At the r2SCAN+rVV10 level, InGa3N4(010) [Cm] [wurtzite (11-20)] covered by Mg2Ge(111) [Fm-3m] shows a work of separation of 1.67 J/m2, a minimum interfacial distance of 2.02 Å and an interfacial dipole of -1.12 eV.
According to DFT (r2SCAN), the lanthanum palladium silicide La2Pd5Si2 (space group P4/mmm, no. 123) has a calculated bandgap of 0.0 eV.
At the r2SCAN+rVV10 level, F12RaSb2 (space group C2, no. 5) shows an enthalpy of formation of -2.9 eV atom⁻¹.
At the DFT (PBEsol) level, the cadmium scandium zirconium oxide CdSc2ZrO (space group P4/mmm, no. 123) shows a volume per atom of 17 Å3/atom.